When Li2Tl2SiTe4 in Ibam is calculated with r²SCAN+rVV10, the conventional cell volume (36 atoms) is 1094 Å³.
We ran MACE-MPA-0 (machine-learned potential) on Al5BO in C2 and found that its conventional cell volume (Z = 4) is 492.1 Å³.